First-principles data

Crystal, Symmetry, Case, Method, Remark, Result
Tl₂VF₆, No. 225, +0.8% uniaxial strain along [111], optB88-vdW, "doubtful: the average over energy may be far from the value at the Fermi level itself, and can even change the other way", density of electronic states g(E) within roughly 0.2 eV on either side of the Fermi level 0.874 states/eV per atom
ZrOsCoGa, No. 216, on the lattice of ZrFeCoGa, optPBE-vdW, -, density of electronic states g(E) within roughly 0.2 eV on either side of the Fermi level 0.240 states/eV per atom; Fermi-surface average of v_F 2.581 10⁵ m/s; polycrystalline shear modulus in the Voigt-Reuss-Hill approximation 100.2 GPa; Hill Young's modulus E_H 268.5 GPa; elastic constant C11 389.4 GPa; elastic constant C12 224.4 GPa
CoCu₅Sn₆, No. 148, "(112̄0) slab, 3.5 Å film", DFT (LDA), doubtful, density of electronic states g(E) within roughly 0.2 eV on either side of the Fermi level 0.497 states/eV per atom
elemental ruthenium, -, "+1.5% uniaxial strain along [11-20], other dimensions held", WC, -, density of electronic states g(E) within roughly 0.2 eV on either side of the Fermi level 0.826 states/eV per atom; Fermi-surface average of v_F 6.364 10⁵ m/s; strain energy 5.897 meV atom⁻¹; tension-positive uniaxial stress 8.867 GPa
PdRuF6, P312, -, DFT-PBEsol, -, density of electronic states g(E) within roughly 0.2 eV on either side of the Fermi level 0.824 states/eV per atom; spin polarisation in the vicinity of the Fermi level -43.48 %; largest local magnetic moment (spin contribution) 1.234 Bohr magnetons
HgSnBi₂, -, "film with its surfaces parallel to the (112̄0) planes, about 9 Å thick ({110} on the underlying cubic axes), with Cd for the outermost Hg", HISS, doubtful, density of electronic states g(E) within roughly 0.2 eV on either side of the Fermi level 0.475 states/eV per atom
CrB-type YSi, Cmcm, -, r²SCAN+SOC, -, density of electronic states g(E) within roughly 0.2 eV on either side of the Fermi level 0.480 states/eV per atom; Fermi-surface average of v_F 4.637 10⁵ m/s
Ti6O, P-31m, -, HSE12, -, density of electronic states g(E) within roughly 0.2 eV on either side of the Fermi level 0.400 states/eV per atom